Computed values

[r²SCAN] Cs₃Ba₄(CO₃)₃F₅ (P6₃mc): shear modulus = 20.3 GPa, Young modulus = 52.6 GPa, transverse contraction ratio = 0.29, density = 4.64 g/cc, K = 42.2 GPa, universal elastic anisotropy index = 0.07